At the r2SCAN meta-GGA level, Sr3CaNb2O9 [P21/c, monoclinic] shows an effective mass of electrons along the crystallographic b axis of 0.93 m₀, an electron effective mass along a direction 15° from [101] of 1.3 m₀ and an electron effective mass along a direction 5° from [10−1] of 1.8 m₀.

At the r2SCAN meta-GGA level, VMn4Al3 [P4/mmm, tetragonal] shows a CIELAB lightness of 75, a CIELAB a* of 2, a CIE 1976 b* coordinate of -1 and a CIELAB chroma of 3.

At the r2SCAN+rVV10 level, BiAlSeCl4 [I-4] shows a stiffness coefficient c11 of 36.1 GPa, a stiffness coefficient c12 of 12.6 GPa, a stiffness coefficient c13 of 11.4 GPa, a stiffness coefficient c33 of 24.4 GPa, a stiffness coefficient c44 of 5.8 GPa and a stiffness coefficient c66 of 9.6 GPa.

According to r2SCAN meta-GGA, Ag5Al7 [Pm, monoclinic] has a dNN(Ag–Al) of 2.75 Å, a smallest aluminum–aluminum separation d_min of 2.77 Å and a smallest silver–silver separation d_min of 2.80 Å.

At the r2SCAN meta-GGA level, HfSi2 on diamond(001) shows an interface energy of 3.21 J/m².

At the r2SCAN meta-GGA level, TaAu4 [I4/mmm, tetragonal] shows a CIELAB lightness of 81, a CIELAB a* of 3, a CIE 1976 b* coordinate of 17 and a CIELAB chroma of 18.

According to r2SCAN meta-GGA, Ba2ZrTiN4 [P4mm, tetragonal] (at 600 K) has a phonon frequency below which 50% of the heat is carried for a grain size of 100 nm of 82 cm^-1 and a phonon frequency below which 90% of the heat is carried for a grain size of 100 nm of 459 cm^-1.

At the r2SCAN+rVV10 level, the orthorhombic InGaN2(100) [wurtzite (11-20)]/orthorhombic perovskite BaTiO3(100) interface shows a work per unit area to separate the interface into two free surfaces of 2.69 J/m², a smallest cross-interface atomic separation of 1.98 Å and an interface dipole Δ of -0.635 eV.

According to r2SCAN+rVV10, B1 neodymium monotelluride has a reflectance at a wavelength of 450 nm of 13 %, a reflectance at a wavelength of 550 nm of 15 %, a reflectance at a wavelength of 633 nm of 39 % and a reflectance at a wavelength of 650 nm of 48 %.

At the HSE06 hybrid DFT level, an In interstitial in InTa(PO4)2(SO4) [Cc, monoclinic] shows a (3+/1+) level relative to the valence band maximum of 1.64 eV and a (3+/1+) level's depth below the conduction band minimum of 3.41 eV.

At the r2SCAN with spin–orbit coupling level, CB electrons in ZnGaAlSe4 [I-4, tetragonal] shows a maximum S²σ/τ at 300 K of 5.3 ×10¹⁰ W/(m K² s), a maximum S²σ/τ at 600 K of 18 ×10¹⁰ W/(m K² s) and a maximum S²σ/τ at 900 K of 35 ×10¹⁰ W/(m K² s).

According to r2SCAN meta-GGA, TiRhCuGa [F-43m] (-1.2% biaxial strain in the (111) plane) has a lowest optical-branch frequency at the BZ center (negative for an imaginary mode) of 111.7 cm^-1.

At the r2SCAN meta-GGA level, Ba2Cu2AsSbF2 [P4mm, tetragonal] (+1.2% biaxial strain in the (001) plane) shows a strain component in the direction normal to (001) of -1.694 %.

According to r2SCAN meta-GGA, the (111) surface of Ca2Ir5B4 [Fmmm, orthorhombic] (half a layer of Ir termination above Ca) has a tensile surface stress τ averaged over in-plane directions of 1.4 N/m.

According to r2SCAN meta-GGA, NiCu3Al [I4mm, tetragonal] has a volume per atom of 11.7 Å3/atom.

According to r2SCAN meta-GGA, Hf2SnC MAX phase [P63/mmc] has a resistivity at 300 K with current parallel to a of 13 μΩ·cm and a c-axis resistivity at 300 K of 27 μΩ·cm.

At the a dielectric-dependent hybrid with spin–orbit coupling level, the junction between Y0.5Bi0.5Al0.25Sc0.75O3 and BiGaO3, strained to Sr0.5Pb0.5GeO3 (001) shows a valence band offset of Y0.5Bi0.5Al0.25Sc0.75O3 with respect to BiGaO3 of 0.190 eV, a calculated Eg(Y0.5Bi0.5Al0.25Sc0.75O3) of 4.021 eV and a calculated Eg(BiGaO3) of 3.487 eV.

At the r2SCAN+rVV10 level, C17H11NO [P-1, triclinic] shows a principal EFG component Vzz at the O site of 13.9 ×10²¹ V/m², an asymmetry parameter of the electric field gradient at O of 0.11, an unsigned quadrupole coupling constant (QCC) of O of 8.63 MHz, a highest pure quadrupole resonance frequency of oxygen of 2.58 MHz, a principal EFG component Vzz at the N site of -7.82 ×10²¹ V/m² and an asymmetry parameter of the electric field gradient at N of 0.23.

At the r2SCAN+rVV10 with HSE06 band edges level, P63/mmc Re(0001) on I4/mmm Ba2ZrO4(110) (remark: this method failed a lab check: a barrier's change between two metals on one substrate) shows an Ec − EF at the interface of 1.12 eV and an EF − Ev at the interface of 3.49 eV.

At the r2SCAN+rVV10 level, a-Hf–La–Si–O (26.2 at.% Hf, 6.5 at.% La, 1.7 at.% Si and 65.6 at.% O) (remark: a learned potential made the glass) shows a minimum thermal conductivity at 300 K (Cahill-Pohl model) of 0.87 W/m-K, a Cahill-Pohl minimum thermal conductivity at high temperature of 0.96 W/m-K, a speed of sound (longitudinal) of 4.70 km s⁻¹ and a transverse sound velocity vt of 2.38 km s⁻¹.

At the r2SCAN+rVV10 level, Na2CeUTe4 [P2/m, monoclinic] shows an energy above the hull (EAH) of 0.0 meV per atom, an atomization energy per atom of 4.19 eV per atom, a crystal density of 5.84 g cm⁻³ and an E_form (SOC) of -1.342 eV per atom.

At the r2SCAN meta-GGA level, Pd8PtIn2 [C2/m] shows a density of states at the Fermi level with spin-orbit coupling of 0.63 per eV per atom.

According to r2SCAN+rVV10, Tl2TcOF5 [Fmm2, orthorhombic] has a magnetic moment on the technetium atom of 0.93 μ_B and a magnetic moment on the oxygen atom of 0.07 μ_B.

According to r2SCAN+rVV10 shifted to the HSE06 gap, KAg2NpCl8 [P-1] has a direct absorption onset at α = 10 μm⁻¹ of 0.33 eV and a direct contribution to the absorption coefficient at 589 nm of 4.5 per μm.